Computed values

We ran vdW-DF-cx on tetragonal TiSiC2 in #115 and found that its average electron effective mass is 0.45 mₑ. We ran r2SCAN+rVV10 on hexagonal KZnSb in #194 and found that its average electron effective mass is 0.10 mₑ. When trigonal ScInGaN3 in #156 is calculated with PBE, the average electron effective mass is 0.17 mₑ. We ran PBE+D3(BJ) on tetragonal ordered KI0.5Cl0.5 in #123 and found that its average electron effective mass is 0.39 mₑ. We ran WC on Rb2Te in Fm-3m (on the lattice of Rb2Se) and found that its average electron effective mass is 0.29 mₑ. We ran SCAN on hexagonal KZnP in #187 and found that its average electron effective mass is 0.53 mₑ. When titanium(IV) oxide(B) (ε_biax = +2.4% in the (001) plane) is calculated with AM05 (remark: doubtful), the average electron effective mass is 2.77 mₑ. In the lab, unstrained TiO2 (anatase, I41/amd) shows an electron mass of 1 m_e (single crystal). We ran PBE on CsK3Br4 in Pm-3m and found that its average electron effective mass is 0.40 mₑ.